Computed values

Zn4Se3S (space group R3m, #160), hole carriers by HSE06+SOC → thermopower at 600 K for a doping level of 1e+18 cm⁻³ 554 μV/K, thermopower at 600 K for a doping level of 1e+19 cm⁻³ 359 μV/K, thermopower at 600 K for a doping level of 1e+20 cm⁻³ 183 μV/K, thermopower at 600 K for a doping level of 1e+21 cm⁻³ 76 μV/K